| compound | symmetry | theory | remark | bulk over shear modulus | longitudinal sound speed [km/s] | transverse sound speed [km/s] | mean sound speed [km/s] | Debye temperature [K] | minimum lattice thermal conductivity [W/(m K)] |
|---|---|---|---|---|---|---|---|---|---|
| BaMg$_2$Zn$_2$Ge$_2$ | R$\bar{3}$m | r2SCAN | metallic, and in good metals electrons carry most of the heat | 1.84 | 4.11 | 2.31 | 2.57 | 274 | 0.62 |